* C$_{16}$H$_{18}$Cs$_2$N$_4$O$_{12}$V$_2$ [P$\bar{1}$, #2]: r2SCAN+rVV10 abs(C$_Q$) for V 7.42 MHz, highest-frequency V NQR line 1.54 MHz
* SnMnCu$_2$TeSe$_3$ [Cm, #8]: r2SCAN+rVV10 abs(C$_Q$) for Mn 12.4 MHz, highest-frequency Mn NQR line 3.63 MHz, principal component of the electric field gradient at the tin site -2.87 ×10²¹ V/m², asymmetry parameter of the electric field gradient at Sn 0.27, principal component of the electric field gradient at the tellurium site 44.7 ×10²¹ V/m², asymmetry parameter of the electric field gradient at Te 0.08